First-principles data

formula  symmetry  functional  remark  result
MnSn  C2/m  HSE06  another spin order may be lower  total spin moment 4.16 μB per formula unit
inverse spinel cobalt orthotitanate  Imma, orthorhombic  r²SCAN+U+rVV10  -  net magnetisation 0.00 μB per formula unit
Mn₄Ta₂O₉  P3̄c1, trigonal  r²SCAN+U  -  net magnetic moment 0.00 μB/formula unit
RuSi₃  I4/mmm, tetragonal  r2SCAN  -  total magnetic moment 0.00 μB per formula unit
germanium dichloride  Pbcn, orthorhombic  rev-vdW-DF2  -  net magnetic moment 0.00 μB/formula unit
Cs₅Sr₂Ta₂O₈F₃  R3̄m, rhombohedral  PBE0  -  total spin moment 0.00 μB per formula unit
MnAlSi62  R3m  r²SCANh  the magnetic order is undecided  magnetic moment per formula unit 2.00 μB
Co2NiCu  R3m  WC  other calculations of this phase find no net moment  magnetic moment 3.63 μB per formula unit
MnFeAs  P6̄2m, hexagonal  r2SCAN  other calculations of this phase find no net moment  magnetic moment 4.80 μB per formula unit
CaNi₂Al₃  P6/mmm, hexagonal  r2SCAN  -  net magnetic moment 0.00 μB per formula unit
NbWCo₄  F4̄3m, cubic  PBEsol  doubtful  net moment 0.00 μB/formula unit
HgMnTe₂  P3m1, trigonal  LDA  not the ground state  total magnetic moment 4.73 μB per formula unit
Cs2HgPdCl6  I4/mmm  r²SCAN+rVV10  -  magnetic moment 0.00 μB/formula unit
Ti₂Cr₂CN₃  Cmm2, orthorhombic  SCAN+rVV10  -  net magnetic moment 0.00 μB/formula unit
IrCoPbO₆  P3̄1m, trigonal  mBEEF  -  magnetic moment 0.09 μB per formula unit
Mn4FeIr3  I4/mmm  rMS-RPBEl  another spin order may be lower  total magnetic moment 15.01 μB per formula unit